Simulation summary

HSE06 + spin-orbit coupling gives holes in HfMg6O8 (Fm-3m) a maximum PF/τ at 300 K of 26 ×10¹⁰ W/(m K² s), a maximum PF/τ at 600 K of 35 ×10¹⁰ W/(m K² s) and a maximum PF/τ at 900 K of 38 ×10¹⁰ W/(m K² s). HSE06 + spin-orbit coupling predicts that holes in apatite-type Ba10O24P6S (remark: The holes are so heavy that they may hop rather than move in bands, which the calculation assumes) has a maximum PF/τ at 300 K of 1.9 ×10¹⁰ W/(m K² s), a maximum PF/τ at 600 K of 1.2 ×10¹⁰ W/(m K² s) and a maximum PF/τ at 900 K of 0.83 ×10¹⁰ W/(m K² s). r2SCAN + spin-orbit coupling gives holes in GeHf3O8 (P-43m) (remark: The holes are so heavy that they may hop rather than move in bands, which the calculation assumes) a maximum PF/τ at 300 K of 37 ×10¹⁰ W/(m K² s), a maximum PF/τ at 600 K of 47 ×10¹⁰ W/(m K² s) and a maximum PF/τ at 900 K of 50 ×10¹⁰ W/(m K² s). r2SCAN + spin-orbit coupling predicts that n-type carriers in In2SiTe (I-42d) (remark: The undoped crystal's own electrons and holes change the coefficient by 10 μV/K or more up to 10¹⁸ per cm³ at 900 K, and the second set's often at heavier doping and lower temperature too. Those values hang on the gap, and on giving electrons and holes the same relaxation time. r2SCAN usually makes a gap too narrow. HSE06 gives these bands a gap of 0.98 eV) has a (S²σ/τ)_max at T = 300 K subject to abs(S) ≥ 100 μV/K of 0.96 ×10¹⁰ W/(m K² s) and a (S²σ/τ)_max at T = 600 K subject to abs(S) ≥ 100 μV/K of 42 ×10¹⁰ W/(m K² s). HSE06 + spin-orbit coupling gives electrons in Sr6BiAl(BO3)6 (R-3) (remark: The electrons are so heavy that they may hop rather than move in bands, which the calculation assumes) a maximum PF/τ at 300 K of 2.7 ×10¹⁰ W/(m K² s), a maximum PF/τ at 600 K of 1.6 ×10¹⁰ W/(m K² s) and a maximum PF/τ at 900 K of 1.1 ×10¹⁰ W/(m K² s). r2SCAN + spin-orbit coupling gives holes in cristobalite-like GeSe2 (I-42d) a maximum PF/τ at 300 K of 23 ×10¹⁰ W/(m K² s), a maximum PF/τ at 600 K of 43 ×10¹⁰ W/(m K² s) and a maximum PF/τ at 900 K of 51 ×10¹⁰ W/(m K² s). r2SCAN + spin-orbit coupling gives n-type carriers in Ag2BaS3SnTe (P1) (remark: The undoped crystal's own electrons and holes change the coefficient by 10 μV/K or more up to 10¹⁸ per cm³ at 900 K, and the second set's often at heavier doping and lower temperature too. Those values hang on the gap, and on giving electrons and holes the same relaxation time. r2SCAN usually makes a gap too narrow. HSE06 gives these bands a gap of 1.31 eV) a (S²σ/τ)_max at T = 300 K subject to abs(S) ≥ 100 μV/K of 4.8 ×10¹⁰ W/(m K² s). HSE06 + spin-orbit coupling gives holes in GaOSbSr (P63mc) a (S²σ/τ)_max at T = 900 K subject to abs(S) ≥ 100 μV/K of 18 ×10¹⁰ W/(m K² s). r2SCAN + spin-orbit coupling predicts that holes in 6R-CaGe2 (R-3m) (remark: The undoped crystal's own electrons and holes change the coefficient by 10 μV/K or more up to 10²⁰ per cm³ at 300 K, up to 10²⁰ at 600 K and up to 10²⁰ at 900 K, and the second set's often at heavier doping and lower temperature too. Those values, of which some even have their sign reversed, hang on the overlap, and on giving electrons and holes the same relaxation time. r2SCAN can close a real gap. HSE06 gives these bands no gap) has a maximum PF/τ at 900 K of 5.2 ×10¹⁰ W/(m K² s). HSE06 + spin-orbit coupling gives holes in IrF3 (R-3c) a maximum PF/τ at 300 K of 9.8 ×10¹⁰ W/(m K² s), a maximum PF/τ at 600 K of 17 ×10¹⁰ W/(m K² s) and a maximum PF/τ at 900 K of 16 ×10¹⁰ W/(m K² s). r2SCAN + spin-orbit coupling gives n-type carriers in MoS4W (Amm2) (remark: The undoped crystal's own electrons and holes change the coefficient by 10 μV/K or more up to 10¹⁸ per cm³ at 900 K, and the second set's often at heavier doping and lower temperature too. Those values hang on the gap, and on giving electrons and holes the same relaxation time. r2SCAN usually makes a gap too narrow. HSE06 gives these bands a gap of 1.49 eV) a maximum PF/τ at 300 K of 24 ×10¹⁰ W/(m K² s), a maximum PF/τ at 600 K of 59 ×10¹⁰ W/(m K² s) and a maximum PF/τ at 900 K of 85 ×10¹⁰ W/(m K² s). HSE06 + spin-orbit coupling gives n-type carriers in As2Pt (Pa-3) a (S²σ/τ)_max at T = 300 K subject to abs(S) ≥ 100 μV/K of 5.5 ×10¹⁰ W/(m K² s) and a (S²σ/τ)_max at T = 600 K subject to abs(S) ≥ 100 μV/K of 24 ×10¹⁰ W/(m K² s). r2SCAN + spin-orbit coupling predicts that holes in In7Te10 (R32) (remark: The undoped crystal's own electrons and holes change the coefficient by 10 μV/K or more up to 10¹⁸ per cm³ at 900 K, and the second set's often at heavier doping and lower temperature too. Those values hang on the gap, and on giving electrons and holes the same relaxation time. r2SCAN usually makes a gap too narrow. In the DFT code and without spin-orbit coupling, HSE06 gives these bands a gap of 1.72 eV) has a maximum PF/τ at 300 K of 5.1 ×10¹⁰ W/(m K² s), a maximum PF/τ at 600 K of 5.8 ×10¹⁰ W/(m K² s) and a maximum PF/τ at 900 K of 5.6 ×10¹⁰ W/(m K² s). HSE06 + spin-orbit coupling predicts that holes in CeLi2N2 (P-3m1) has a maximum PF/τ at 300 K of 15 ×10¹⁰ W/(m K² s), a maximum PF/τ at 600 K of 46 ×10¹⁰ W/(m K² s) and a maximum PF/τ at 900 K of 71 ×10¹⁰ W/(m K² s). HSE06 + spin-orbit coupling gives electrons in NaLi5Sn4 (R3m) a maximum PF/τ at 300 K of 1.5 ×10¹⁰ W/(m K² s). r2SCAN + spin-orbit coupling predicts that n-type carriers in AsS3Sc (Pnma) (remark: The undoped crystal's own electrons and holes change the coefficient by 10 μV/K or more up to 10¹⁸ per cm³ at 900 K, and the second set's often at heavier doping and lower temperature too. Those values hang on the gap, and on giving electrons and holes the same relaxation time. r2SCAN usually makes a gap too narrow. HSE06 gives these bands a gap of 1.58 eV) has a maximum PF/τ at 300 K of 23 ×10¹⁰ W/(m K² s), a maximum PF/τ at 600 K of 35 ×10¹⁰ W/(m K² s) and a maximum PF/τ at 900 K of 42 ×10¹⁰ W/(m K² s).